Formula & Symmetry & Theory & Formation enthalpy [eV atom⁻¹] \\
\hline
Ba2ZnMoO6 & Fm-3m & HSE & -2.38 \\